Simulation summary

formula & symmetry & method & result \\
\hline
cubic Ag$_{2}$In & Fd$\bar{3}$m & DFT-LDA & volume of the conventional unit cell (Z = 8) 447.1 Å³ \\
orthorhombic HgTe$_{5}$ & Pmna & GGA-PBEsol & cell volume (Z = 2) 371.3 Å³ \\
sylvite (ClK) & - & DFT-LDA & conventional cell volume (Z = 4) 226.2 Å³ \\
Ge4SSe3 & Pmmm & r²SCAN & volume of the unit cell 172.5 Å³; number of formula units Z 1 \\